First-principles data

* Ag4S3TeTi (Cm): PET-OMat-S (machine-learned potential) cell volume (18 atoms) 437.9 Å³
* CaB2HfO6 (R-3c): r2SCAN+SOC volume of the conventional unit cell (hexagonal axes, Z = 6) 680.3 Å³
* blue bronze K3Mo10O30: revPBE cell volume 1377 Å³, number of formula units Z 2
* GeO2Pb6Si (P4/mmm): DFT-PBEsol unit cell volume 238.9 Å³, number of formula units Z 1, volume per atom 23.89 Å³
* sodium zinc orthosilicate (Na2ZnSiO4) (Pc): r2SCAN+rVV10 unit cell volume (Z = 2) 197.1 Å³
* As2Sb4Te3 (P-3m1): r2SCAN+rVV10 volume of the conventional unit cell 259.6 Å³, number of atoms in the cell 9
* Co2NiSi2V (Pmn21): DFT-PBEsol cell volume V (Z = 2) 135.9 Å³
* CsRb4I4Cl (Immm): DFT-PBEsol conventional cell volume (20 atoms) 937.3 Å³, volume per atom 46.87 Å³
* ScIn2AlO6 (Cm): DFT (LDA) cell volume V 228.1 Å³, number of formula units Z 2, volume per atom 11.41 Å³
* Ir2Ru (Cmcm): DFT-r2SCAN volume of the unit cell 167.8 Å³, number of atoms in the cell 12
* antifluorite disodium telluride: PET-OMat-S (machine-learned potential) unit cell volume (Z = 4) 394.7 Å³, volume per atom 32.89 Å³
* calcium metatantalate (CaTa2O6) (P4/mmm): SevenNet-l3i5 (machine-learned potential) cell volume (9 atoms) 123.9 Å³